{"compound": "Ca₂Sc₃Bi₄", "space_group": "P2₁/c, monoclinic", "method": "r²SCAN+rVV10", "energy above the hull (EAH) [meV per atom]": 0.0, "atomization energy per atom [eV atom⁻¹]": 3.95, "density of states at the Fermi level [per eV per atom]": 0.41, "bare electronic specific heat coefficient γ [mJ/(mol K²)]": 8.64, "mass per unit volume [g cm⁻³]": 7.07, "formation energy E_f calculated with spin–orbit coupling (SOC) [eV atom⁻¹]": -0.894}
{"compound": "Mn₃B₄", "space_group": "Immm, orthorhombic", "method": "r²SCAN", "energy above the hull (EAH) [meV per atom]": 20, "atomization energy per atom [eV atom⁻¹]": 5.31, "density of states at the Fermi level [per eV per atom]": 0.26, "bare electronic specific heat coefficient γ [mJ/(mol K²)]": 4.27, "mass per unit volume [g cm⁻³]": 6.07, "lab value": "density = 5.99 g/cm³ (Ta3B4 type, X-ray density, X-ray diffraction)"}
{"compound": "LaNiIn₃", "space_group": "I4mm, tetragonal", "method": "r²SCAN", "energy above the hull (EAH) [meV per atom]": 5, "atomization energy per atom [eV atom⁻¹]": 3.66, "density of states at the Fermi level [per eV per atom]": 0.49, "bare electronic specific heat coefficient γ [mJ/(mol K²)]": 5.75, "mass per unit volume [g cm⁻³]": 7.63}
{"compound": "NdNiGa₄", "space_group": "Cmcm, orthorhombic", "method": "r²SCAN", "energy above the hull (EAH) [meV per atom]": 30, "density of states at the Fermi level [per eV per atom]": 0.32, "bare electronic specific heat coefficient γ [mJ/(mol K²)]": 4.56, "mass per unit volume [g cm⁻³]": 7.59}
{"compound": "Ba₂AgZn₅", "space_group": "Cmcm, orthorhombic", "method": "r²SCAN", "energy above the hull (EAH) [meV per atom]": 73, "atomization energy per atom [eV atom⁻¹]": 1.98, "density of states at the Fermi level [per eV per atom]": 0.55, "bare electronic specific heat coefficient γ [mJ/(mol K²)]": 10.32, "mass per unit volume [g cm⁻³]": 6.14}
{"compound": "Y₂CuGa₃", "space_group": "P3m1, trigonal", "method": "r²SCAN", "energy above the hull (EAH) [meV per atom]": 1, "atomization energy per atom [eV atom⁻¹]": 4.12, "density of states at the Fermi level [per eV per atom]": 0.20, "bare electronic specific heat coefficient γ [mJ/(mol K²)]": 2.82, "mass per unit volume [g cm⁻³]": 6.31}
{"compound": "Y₂InSe", "space_group": "Cmcm, orthorhombic", "method": "r²SCAN+rVV10", "energy above the hull (EAH) [meV per atom]": 0.0, "atomization energy per atom [eV atom⁻¹]": 4.86, "density of states at the Fermi level [per eV per atom]": 0.44, "bare electronic specific heat coefficient γ [mJ/(mol K²)]": 4.20, "mass per unit volume [g cm⁻³]": 6.00}
{"compound": "Ba₂MgAg₃Ga₄", "space_group": "P4̄m2, tetragonal", "method": "r²SCAN", "energy above the hull (EAH) [meV per atom]": 101, "atomization energy per atom [eV atom⁻¹]": 2.87, "density of states at the Fermi level [per eV per atom]": 0.64, "bare electronic specific heat coefficient γ [mJ/(mol K²)]": 15.0, "mass per unit volume [g cm⁻³]": 6.24}
{"compound": "Sr₂YPtO₆", "space_group": "P2₁/c, monoclinic", "method": "r²SCAN", "energy above the hull (EAH) [meV per atom]": 0.0, "atomization energy per atom [eV atom⁻¹]": 5.53, "density of states at the Fermi level [per eV per atom]": 0.46, "bare electronic specific heat coefficient γ [mJ/(mol K²)]": 10.9, "mass per unit volume [g cm⁻³]": 6.69, "formation energy E_f calculated with spin–orbit coupling (SOC) [eV atom⁻¹]": -2.506}
{"compound": "SrPdZn₂In", "space_group": "Imm2, orthorhombic", "method": "r²SCAN", "energy above the hull (EAH) [meV per atom]": 88, "atomization energy per atom [eV atom⁻¹]": 2.70, "density of states at the Fermi level [per eV per atom]": 0.52, "bare electronic specific heat coefficient γ [mJ/(mol K²)]": 6.10, "mass per unit volume [g cm⁻³]": 6.69}
{"compound": "TaNiPt₂", "space_group": "I4/mmm, tetragonal", "method": "r²SCAN", "energy above the hull (EAH) [meV per atom]": 12, "atomization energy per atom [eV atom⁻¹]": 6.68, "density of states at the Fermi level [per eV per atom]": 0.39, "bare electronic specific heat coefficient γ [mJ/(mol K²)]": 3.72, "mass per unit volume [g cm⁻³]": 18.06, "formation energy E_f calculated with spin–orbit coupling (SOC) [eV atom⁻¹]": -0.683}
{"compound": "MoBe₁₂", "space_group": "I4/mmm, tetragonal", "method": "r²SCAN", "energy above the hull (EAH) [meV per atom]": 0.0, "atomization energy per atom [eV atom⁻¹]": 4.07, "density of states at the Fermi level [per eV per atom]": 0.12, "bare electronic specific heat coefficient γ [mJ/(mol K²)]": 3.8, "mass per unit volume [g cm⁻³]": 3.11, "lab value": "density = 3.03 g/cm³ (theoretical density)"}
{"compound": "Mn3Sn2Ge", "space_group": "P6/mmm", "method": "r²SCAN", "energy above the hull (EAH) [meV per atom]": 91, "atomization energy per atom [eV atom⁻¹]": 3.37, "density of states at the Fermi level [per eV per atom]": 0.38, "bare electronic specific heat coefficient γ [mJ/(mol K²)]": 5.34, "mass per unit volume [g cm⁻³]": 7.29, "formation energy E_f calculated with spin–orbit coupling (SOC) [eV atom⁻¹]": -0.017}
{"compound": "PdRh₂S₄", "space_group": "Fd3̄m, cubic", "method": "r²SCAN", "energy above the hull (EAH) [meV per atom]": 46, "atomization energy per atom [eV atom⁻¹]": 4.36, "density of states at the Fermi level [per eV per atom]": 0.63, "bare electronic specific heat coefficient γ [mJ/(mol K²)]": 10.43, "mass per unit volume [g cm⁻³]": 6.02}
{"compound": "Ba₂Eu₂BiAsO", "space_group": "I4mm, tetragonal", "method": "r²SCAN+rVV10", "energy above the hull (EAH) [meV per atom]": 9, "atomization energy per atom [eV atom⁻¹]": 4.39, "density of states at the Fermi level [per eV per atom]": 0.11, "bare electronic specific heat coefficient γ [mJ/(mol K²)]": 1.89, "mass per unit volume [g cm⁻³]": 6.85, "formation energy E_f calculated with spin–orbit coupling (SOC) [eV atom⁻¹]": -1.852}
{"compound": "BaNi₅P₃", "space_group": "Cmcm, orthorhombic", "method": "r²SCAN", "energy above the hull (EAH) [meV per atom]": 43, "atomization energy per atom [eV atom⁻¹]": 4.66, "density of states at the Fermi level [per eV per atom]": 0.55, "bare electronic specific heat coefficient γ [mJ/(mol K²)]": 11.61, "mass per unit volume [g cm⁻³]": 6.91}
{"compound": "Y2Zn", "space_group": "Pnma", "method": "r²SCAN", "energy above the hull (EAH) [meV per atom]": 0.0, "atomization energy per atom [eV atom⁻¹]": 3.51, "density of states at the Fermi level [per eV per atom]": 0.32, "bare electronic specific heat coefficient γ [mJ/(mol K²)]": 2.25, "mass per unit volume [g cm⁻³]": 5.20}
{"compound": "CoRh₂Ga₈", "space_group": "C2/m, monoclinic", "method": "r²SCAN", "energy above the hull (EAH) [meV per atom]": 75, "atomization energy per atom [eV atom⁻¹]": 3.80, "density of states at the Fermi level [per eV per atom]": 0.35, "bare electronic specific heat coefficient γ [mJ/(mol K²)]": 9.1, "mass per unit volume [g cm⁻³]": 8.25}
{"compound": "La₃Co₄Al₄", "space_group": "I4̄3m, cubic", "method": "r²SCAN", "energy above the hull (EAH) [meV per atom]": 106, "atomization energy per atom [eV atom⁻¹]": 4.39, "density of states at the Fermi level [per eV per atom]": 0.70, "bare electronic specific heat coefficient γ [mJ/(mol K²)]": 18.1, "mass per unit volume [g cm⁻³]": 5.94}
{"compound": "ZnMn₂Se₄", "space_group": "Fd3̄m, cubic", "method": "r²SCAN", "energy above the hull (EAH) [meV per atom]": 33, "atomization energy per atom [eV atom⁻¹]": 3.35, "density of states at the Fermi level [per eV per atom]": 0.39, "bare electronic specific heat coefficient γ [mJ/(mol K²)]": 6.37, "mass per unit volume [g cm⁻³]": 5.39}
{"compound": "ScZr₄Pd₅", "space_group": "P4/mmm, tetragonal", "method": "r²SCAN", "energy above the hull (EAH) [meV per atom]": 83, "atomization energy per atom [eV atom⁻¹]": 5.37, "density of states at the Fermi level [per eV per atom]": 0.88, "bare electronic specific heat coefficient γ [mJ/(mol K²)]": 20.7, "mass per unit volume [g cm⁻³]": 8.49}
{"compound": "Cs₃NpSn₂Te₆", "space_group": "C2/m, monoclinic", "method": "r²SCAN+rVV10", "energy above the hull (EAH) [meV per atom]": 63, "atomization energy per atom [eV atom⁻¹]": 3.34, "density of states at the Fermi level [per eV per atom]": 0.41, "bare electronic specific heat coefficient γ [mJ/(mol K²)]": 11.6, "mass per unit volume [g cm⁻³]": 5.71, "formation energy E_f calculated with spin–orbit coupling (SOC) [eV atom⁻¹]": -0.904}
{"compound": "Ca₃Ge₅", "space_group": "Cmcm, orthorhombic", "method": "r²SCAN", "energy above the hull (EAH) [meV per atom]": 69, "atomization energy per atom [eV atom⁻¹]": 3.75, "density of states at the Fermi level [per eV per atom]": 0.35, "bare electronic specific heat coefficient γ [mJ/(mol K²)]": 6.64, "mass per unit volume [g cm⁻³]": 4.45}
{"compound": "TiAgZn", "space_group": "P4/nmm", "method": "r²SCAN", "energy above the hull (EAH) [meV per atom]": 68, "atomization energy per atom [eV atom⁻¹]": 3.12, "density of states at the Fermi level [per eV per atom]": 0.40, "bare electronic specific heat coefficient γ [mJ/(mol K²)]": 2.82, "mass per unit volume [g cm⁻³]": 7.58}